Computed values

With r2SCANh, we obtain for orthorhombic Al2GeO5 (#63) a volume of the unit cell of 312.3 Å³, a number of atoms in the cell of 32 and a volume per atom of 9.760 Å³.

Calculations on cubic Cr6CSb2N (#225) with DFT-PBE yield a unit cell volume of 498.4 Å³ and a number of atoms in the cell of 40.

With DFT (LDA), we obtain for cubic RhScSe (#216) a cell volume (12 atoms) of 212.0 Å³.

With r2SCAN+rVV10, we obtain for SrPbO2 (Pmc21) a cell volume (8 atoms) of 139.4 Å³ and a volume per atom of 17.43 Å³.